Computed values

With r²SCAN, we obtain for Ca2Pt2Ga (Immm) a states at Fermi level with spin-orbit coupling of 0.37 per eV per atom.
With r²SCAN, we obtain for Os2MnAl (Fm-3m) a states at Fermi level with spin-orbit coupling of 0.40 per eV per atom and a cohesive energy with spin-orbit coupling of 5.91 eV/atom.
With r²SCAN, we obtain for TaRh<sub>2</sub>Pt (P4/mmm) a states at Fermi level with spin-orbit coupling of 0.68 per eV per atom and a cohesive energy with spin-orbit coupling of 6.51 eV/atom.
With r²SCAN, we obtain for CaPdAgAu (I-4m2) a states at Fermi level with spin-orbit coupling of 0.25 per eV per atom.
With r²SCAN, we obtain for Sr<sub>2</sub>Mg<sub>3</sub>InSn<sub>4</sub> (P-4m2) a states at Fermi level with spin-orbit coupling of 0.18 per eV per atom.
Calculations on Sc5HfRu6 (Immm) with r²SCAN yield a states at Fermi level with spin-orbit coupling of 0.65 per eV per atom and a cohesive energy with spin-orbit coupling of 5.85 eV/atom.
With r²SCAN, we obtain for HfAuZn2 (Cmcm) a states at Fermi level with spin-orbit coupling of 0.38 per eV per atom.
Calculations on Ba<sub>12</sub>Pt<sub>5</sub>P (C2/m) with r2SCAN+rVV10 yield a states at Fermi level with spin-orbit coupling of 0.65 per eV per atom.
Calculations on LaPd2GeSb (P4/nmm) with r²SCAN yield a states at Fermi level with spin-orbit coupling of 0.38 per eV per atom.
With r²SCAN, we obtain for Ca2Pt3Ge5 (Cmc21) a states at Fermi level with spin-orbit coupling of 0.28 per eV per atom.
Calculations on W4Mo3 (C2/m) with r²SCAN yield a states at Fermi level with spin-orbit coupling of 0.44 per eV per atom.
Calculations on HgPtCl<sub>5</sub> (C2/c) with r2SCAN+rVV10 yield a states at Fermi level with spin-orbit coupling of 0.08 per eV per atom.
With r²SCAN, we obtain for Bi<sub>6</sub>VO<sub>12</sub> (R-3) a states at Fermi level with spin-orbit coupling of 0.44 per eV per atom.
With r²SCAN, we obtain for EuIr<sub>3</sub>Ge<sub>7</sub> (R-3c) a states at Fermi level with spin-orbit coupling of 0.36 per eV per atom.
Calculations on Ti2BiAs (P63/mmc) with r²SCAN yield a states at Fermi level with spin-orbit coupling of 0.39 per eV per atom.
Calculations on MgPt<sub>5</sub> (Cmmm) with r²SCAN yield a states at Fermi level with spin-orbit coupling of 0.77 per eV per atom and a cohesive energy with spin-orbit coupling of 4.99 eV/atom.
Calculations on ZrPtAl (P-62m) with r²SCAN yield a states at Fermi level with spin-orbit coupling of 0.63 per eV per atom and a cohesive energy with spin-orbit coupling of 5.92 eV/atom.
Calculations on Co<sub>3</sub>AuAl<sub>4</sub> (P4/mmm) with r²SCAN yield a states at Fermi level with spin-orbit coupling of 0.24 per eV per atom.
Calculations on Hf<sub>3</sub>TiN<sub>4</sub> (R-3m) with r²SCAN yield a states at Fermi level with spin-orbit coupling of 0.32 per eV per atom and a cohesive energy with spin-orbit coupling of 7.11 eV/atom.
Calculations on MgTi<sub>4</sub>Te<sub>8</sub> (R-3m) with r2SCAN+rVV10 yield a states at Fermi level with spin-orbit coupling of 0.53 per eV per atom.
Calculations on Cu<sub>2</sub>NpRuO<sub>8</sub> (Cmmm) with r²SCAN yield a states at Fermi level with spin-orbit coupling of 0.18 per eV per atom.
With r2SCAN+rVV10, we obtain for AgPtTe4 (C2/m) a states at Fermi level with spin-orbit coupling of 0.42 per eV per atom.
Calculations on Rh<sub>4</sub>AuZnGa<sub>2</sub> (P4/mmm) with r²SCAN yield a states at Fermi level with spin-orbit coupling of 0.80 per eV per atom.
With r²SCAN, we obtain for Mg<sub>2</sub>AuZn (Fm-3m) a states at Fermi level with spin-orbit coupling of 0.27 per eV per atom.
Calculations on YRhBi (F-43m) with r²SCAN yield a states at Fermi level with spin-orbit coupling of 0.93 per eV per atom.
Calculations on Ti<sub>5</sub>WIr<sub>4</sub> (P4/mmm) with r²SCAN yield a states at Fermi level with spin-orbit coupling of 0.85 per eV per atom and a cohesive energy with spin-orbit coupling of 6.38 eV/atom.
Calculations on Ba<sub>4</sub>NTe<sub>2</sub> (I4/mmm) with r2SCAN+rVV10 yield a states at Fermi level with spin-orbit coupling of 0.50 per eV per atom.
With r2SCAN+rVV10, we obtain for Sr<sub>2</sub>Pt<sub>4</sub>Bi<sub>3</sub>Sb (P-4m2) a states at Fermi level with spin-orbit coupling of 0.51 per eV per atom.
With r²SCAN, we obtain for PuAgSn (P6<sub>3</sub>/mmc) a states at Fermi level with spin-orbit coupling of 0.96 per eV per atom.
Calculations on CaPdPtGa<sub>2</sub> (P4/nmm) with r²SCAN yield a states at Fermi level with spin-orbit coupling of 0.51 per eV per atom.
Calculations on YScAu2Si2 (P3m1) with r²SCAN yield a states at Fermi level with spin-orbit coupling of 0.22 per eV per atom.
Calculations on ScHfIrZn (F-43m) with r²SCAN yield a states at Fermi level with spin-orbit coupling of 0.39 per eV per atom and a cohesive energy with spin-orbit coupling of 5.18 eV/atom.